Compound; Space group; Theory; Remark; Result
Nb₃TiN₂; Imm2; AM05; -; "unit cell volume (12 atoms) 156.8 Å³; volume per atom 13.07 Å³"
AlInCu₂SSe₃; P1; HSE06 hybrid DFT; -; "unit cell volume 179.6 Å³; number of formula units Z 1"
GaAuTe₂; P1; r2SCAN-L; doubtful: it relaxed to a cell whose proportions differ from the given one's by over 8%; unit cell volume (Z = 2) 250.8 Å³
ScICl; C2/m; rev-vdW-DF2; -; "unit cell volume 327.2 Å³; number of formula units Z 4; volume per atom 27.26 Å³"
Sn₂Ni₂NbSc; P4̄m2; r2SCAN meta-GGA; -; unit cell volume (Z = 2) 219.8 Å³
PrPdAl; P-62m; r2SCAN meta-GGA; -; unit cell volume (9 atoms) 193.0 Å³
Ba2SrSO6; Fm-3m; DFT (PBEsol); -; "unit cell volume (Z = 4) 537.1 Å³; volume per atom 13.43 Å³"
AgTmS₂; I4₁md; r2SCAN meta-GGA; -; "unit cell volume 340.2 Å³; number of atoms in the cell 16; volume per atom 21.26 Å³"
GaPO₄; I4̄; DFT (PBEsol); -; unit cell volume (12 atoms) 179.5 Å³
ZnIrMg; Amm2; PET-MAD-S 1.6 (machine-learned potential); -; unit cell volume (Z = 4) 175.1 Å³
RuPtIr₂Si₄; Pm; DFT (PBEsol); -; unit cell volume (Z = 1) 111.9 Å³
rock-salt ScSe; Fm3̄m; DFT (PBEsol); -; unit cell volume (8 atoms) 157.6 Å³
Bi₂MgO₆; Cmmm; r2SCAN meta-GGA; -; unit cell volume (36 atoms) 464.9 Å³
SnPb₄Se₃S₂; Cm; PET-OMAD-S (machine-learned potential); -; "unit cell volume (Z = 2) 538.3 Å³; volume per atom 26.91 Å³"
YAlO3; C2/m; MACE-MPA-0+D3(BJ) (machine-learned potential); -; "unit cell volume 224.0 Å³; number of atoms in the cell 20; volume per atom 11.20 Å³"
TiSiAs2O; Cm; DFT (PBEsol); -; "unit cell volume 171.4 Å³; number of formula units Z 2"
AuBa₂O₂F; R3̄m; HSE06 hybrid DFT; -; "unit cell volume (hexagonal axes) 409.2 Å³; number of formula units Z 3"
Cu2Al; P-3m1; DFT (PBEsol); -; unit cell volume (6 atoms) 73.54 Å³
NiCoAs; Pnma; MACE-MPA-0 (machine-learned potential); -; "unit cell volume 148.1 Å³; number of formula units Z 4"
Zn₃BeSe₃Te; R3m; r2SCAN meta-GGA; -; unit cell volume (hexagonal axes, 24 atoms) 547.5 Å³
Co₅CeAs₃; Cmcm; DFT (PBE); -; "unit cell volume 519.1 Å³; number of atoms in the cell 36"
CaSiF₆; R3̄; r2SCAN meta-GGA; -; unit cell volume (hexagonal axes, Z = 3) 323.8 Å³
NbN; P6₃mc; DFT (PBE); -; "unit cell volume (Z = 2) 52.59 Å³; volume per atom 13.15 Å³"
V₈Hf₃Sc; Cm; r2SCAN meta-GGA; -; "unit cell volume (Z = 2) 408.7 Å³; volume per atom 17.03 Å³"